With r2SCAN meta-GGA, we obtain for Mg5Pd4Cu (P4/mmm) a formation energy of -0.59 eV per atom. With r2SCAN meta-GGA, we obtain for NaTlPtO₄ (No. 74) a formation energy of -1.01 eV per atom. Calculations on K₂Li₂HfSe₄ (No. 12) with SOGGA yield a formation energy of -1.27 eV per atom. Calculations on ZnBeS₂ (No. 8) with r2SCAN meta-GGA yield a formation energy of -1.06 eV per atom. With r2SCAN+rVV10, we obtain for RbMnPuSe₃ (No. 11) a formation energy of -1.52 eV per atom. Calculations on SrPbCu₂P₂ (No. 164) with DFT-LDA (remark: doubtful: it includes the strain energy of another functional's geometry) yield a formation energy of -0.45 eV per atom. With r2SCAN+U+rVV10, we obtain for Cu₃(SeO₃)₂F₂ (No. 12) a formation energy of -1.05 eV per atom. Calculations on Ca₂RuIn (No. 225) with r2SCAN meta-GGA yield a formation energy of 0.03 eV per atom. Calculations on HfFeIrTl (No. 216) with DFT-LDA yield a formation energy of -0.19 eV per atom. With r2SCAN+rVV10, we obtain for YTeS (No. 63) a formation energy of -1.73 eV per atom. Calculations on Ag2Zn2O5 (P-3m1) with r2SCAN meta-GGA yield a formation energy of -0.62 eV per atom. With r2SCAN meta-GGA, we obtain for Ca₆Zn₂N (No. 14) a formation energy of -0.41 eV per atom. With HSE06 hybrid DFT, we obtain for Zr₃PtNiAgAl₃ (No. 190) (remark: doubtful: it includes the strain energy of another functional's geometry) a formation energy of -0.72 eV per atom. With r2SCAN meta-GGA, we obtain for NaCa₁₂Sn₄SbTe₁₈ (No. 8) a formation energy of -1.38 eV per atom. Measurements on Ni3Si (Pm-3m) find a formation enthalpy of -149.1 kJ/mol (298 K). With r2SCAN meta-GGA, we obtain for Ni₃Si (trinickel silicide) (No. 59) a formation energy of -0.40 eV per atom. With DFT-LDA, we obtain for CaMg5As4 (P-3m1) a formation energy of -0.81 eV per atom. Calculations on Ni2Fe2O3(TeO3)2 (P321) with r2SCAN+U+rVV10 yield a formation energy of -1.34 eV per atom. With r2SCAN meta-GGA, we obtain for ordered Mn₂Ga₀.₅Al₀.₅C (No. 187) a formation energy of -0.19 eV per atom. With r2SCAN meta-GGA, we obtain for Sr₂ZnTiO₅ (No. 46) a formation energy of -2.91 eV per atom. With r2SCAN+rVV10, we obtain for CsSc10Te12 (P2/m) a formation energy of -1.40 eV per atom. Calculations on Rb₂SbSeCl₅ (No. 107) with HSE06 hybrid DFT yield a formation energy of -1.23 eV per atom. With r2SCAN+U, we obtain for KV₃O₇ (No. 12) a formation energy of -2.45 eV per atom. Calculations on TlHgCl₃ (No. 62) with r2SCAN meta-GGA yield a formation energy of -0.97 eV per atom. Calculations on SrCd5P4 (P-3m1) with SOGGA yield a formation energy of -0.25 eV per atom.